At the DFT-HSE06 level, Mg on Ga's site next to a vacancy of Ga in zinc-blende GaP (space group F-43m) (remark: Mg_Ga–v_Ga(-1) can rearrange into a lower defect; Mg_Ga–v_Ga can rearrange into a lower defect) shows a net spin moment (charge -1) of 1 μB.

According to DFT-HSE06, the v(O)–v(O) pair in zircon-type ZrSiO4 has a net spin moment (charge +4) of 0 μB, a net spin moment (charge +1) of 1 μB, a net spin moment (charge 0) of 0 μB, a net spin moment (charge -2) of 0 μB and a net spin moment (charge -3) of 1 μB.

At the DFT-HSE06 level, the C(i)–H(i) pair in 4H-SiC shows a net spin moment (charge +1) of 0 μB, a net spin moment (charge 0) of 1 μB and a net spin moment (charge -1) of 0 μB.

At the DFT-HSE06 level, the Zn(Si)–Li(i) pair in diamond cubic Si (space group Fd-3m) shows a net spin moment (charge 0) of 1 μB and a net spin moment (charge -1) of 0 μB.

At the DFT-HSE06 level, Cl(O) in cuprite (Cu2O) (remark: the host may rearrange around Cl_O(-1)) shows a net spin moment (charge -1) of 0 μB.

At the DFT-HSE06 level, Mg on Zn's site next to a vacancy of Ga in InGaZnO4 (space group P2/m) (an ordered alloy) (remark: the host may rearrange around Mg_Zn–v_Ga(0)) shows a net spin moment (charge 0) of 1 μB.

According to DFT-HSE06, the As(Si)–v(O) pair in quartz (SiO2) (space group P3_221) (remark: the host may rearrange around As_Si–v_O(+1)) has a net spin moment (charge +1) of 0 μB.

According to DFT-HSE06, Si(In) in zinc-blende InP has a net spin moment (charge +1) of 0 μB.

At the DFT-HSE06 level, the S(N)–v(N) pair in wurtzite GaN (space group P6_3mc) shows a net spin moment (charge +2) of 0 μB, a net spin moment (charge +1) of 1 μB and a net spin moment (charge 0) of 0 μB.

According to DFT-HSE06, the N(O)–F(i) pair in monoclinic ZrO2 (remark: N_O–F_i(+6) can rearrange into a lower defect; the host may rearrange around N_O–F_i(+6); N_O–F_i(+6) may not be converged; N_O–F_i can rearrange into a lower defect) has a net spin moment (charge +6) of 0 μB.

At the DFT-HSE06 level, v(O) in α-SnO shows a net spin moment (charge +2) of 0 μB and a net spin moment (charge 0) of 0 μB.

According to DFT-HSE06, Ge on Y's site next to Hf on Y's site in cubic Y2O3 (space group Ia-3) has a net spin moment (charge +2) of 0 μB, a net spin moment (charge 0) of 0 μB, a net spin moment (charge -1) of 1 μB and a net spin moment (charge -2) of 0 μB.

According to DFT-HSE06, the H(i)–H(i) pair in HfO2 (space group Pca2_1) has a net spin moment (charge +2) of 0 μB, a net spin moment (charge 0) of 0 μB and a net spin moment (charge -2) of 0 μB.

At the DFT-HSE06 level, the W(In)–O(i) pair in cubic In2O3 shows a net spin moment (charge +3) of 0 μB and a net spin moment (charge +1) of 0 μB.

According to DFT-HSE06, Ga on Al's site next to Hf on Al's site in wurtzite AlN (space group P63mc) has a net spin moment (charge +1) of 0 μB, a net spin moment (charge 0) of 1 μB and a net spin moment (charge -1) of 0 μB.

At the DFT-HSE06 level, the In(Ga)–S(O) pair in β-Ga2O3 (space group C2/m) (remark: In_Ga–S_O(+4) may not be converged) shows a net spin moment (charge +4) of 0 μB.

According to DFT-HSE06, P on Si's site next to P on Si's site in HfSiO4 (space group I41/amd) has a net spin moment (charge +2) of 0 μB, a net spin moment (charge 0) of 0 μB and a net spin moment (charge -2) of 0 μB.

At the DFT-HSE06 level, the N(O)–v(La) pair in hexagonal La2O3 (space group P-3m1) (remark: N_O–v_La(+4) may not be converged) shows a net spin moment (charge +4) of 0 μB.

At the DFT-HSE06 level, the B(Ga)–Be(Ga) pair in ZB GaAs shows a net spin moment (charge -1) of 0 μB.

At the DFT-HSE06 level, Te on As's site next to interstitial H in zinc-blende AlAs (space group F-43m) (remark: Te_As–H_i(+2) is lower with its parts further apart) shows a net spin moment (charge +2) of 0 μB.

According to DFT-HSE06, the Ag(Zn)–Li(Zn) pair in wurtzite ZnO (space group P6_3mc) has a net spin moment (charge 0) of 2 μB, a net spin moment (charge -1) of 1 μB and a net spin moment (charge -2) of 0 μB.

According to DFT-HSE06, the Cl(Se)–Mo(W) pair in 2H-WSe2 has a net spin moment (charge +1) of 0 μB and a net spin moment (charge 0) of 1 μB.

According to DFT-HSE06, the B(Mg)–N(O) pair in rock-salt MgO (remark: B_Mg–N_O(+4) has rearranged away from the named sites; B_Mg–N_O(+4) may not be converged) has a net spin moment (charge +4) of 0 μB.